{"compound": "rhombohedral KMgN3O6", "space_group": "R3, rhombohedral", "method": "SevenNet-0 (machine-learned potential)", "unit cell volume (hexagonal axes, 33 atoms) [Å³]": 436.5, "volume per atom [Å³]": 13.23}